Computed values

crystal & symmetry & method & result \\
\hline
o-MgB12C2 & - & DFT-r2SCAN & unit cell volume (60 atoms) 435.0 Å³ \\
tetragonal Ti2TaNbC4 & P4mm, No. 99 & DFT-PBEsol & volume of the unit cell 83.95 Å³; number of formula units Z 1 \\
tetragonal MoPt3Si2 & P4/mmm, No. 123 & DFT (LDA) & unit-cell volume 84.28 Å³; number of formula units Z 1; volume per atom 14.05 Å³ \\
orthorhombic ZnGeO2 & P2_12_12_1, No. 19 & DFT-r2SCAN & conventional cell volume (16 atoms) 229.1 Å³; volume per atom 14.32 Å³ \\
GdCo3 & R-3m & DFT-r2SCAN & cell volume (hexagonal axes, Z = 9) 535.3 Å³; volume per atom 14.87 Å³ \\
monoclinic Cs10Zr5AsF27 & Cm, No. 8 & DFT-r2SCAN & volume of the unit cell (Z = 2) 1816 Å³ \\
trigonal V2MoS6 & P3m1, No. 156 & r2SCAN+rVV10 & unit cell volume (9 atoms) 159.7 Å³ \\
tetragonal NaCuInAlTe4 & I-4, No. 82 & r2SCAN+rVV10 & unit cell volume 506.9 Å³; number of atoms in the cell 16 \\
tetragonal BiMnO2S & P4mm, No. 99 & DFT-PBE & unit cell volume (Z = 1) 81.98 Å³ \\
trigonal InSnSb & P3m1, No. 156 & r2SCAN-L & cell volume V (3 atoms) 89.05 Å³ \\
monoclinic SnC & Cm, No. 8 & PET-OMat-S (machine-learned potential) & conventional cell volume (12 atoms) 201.5 Å³; volume per atom 16.79 Å³ \\
monoclinic Cd4SnSiO8 & P2/m, No. 10 & optB88-vdW & cell volume 172.5 Å³; number of atoms in the cell 14 \\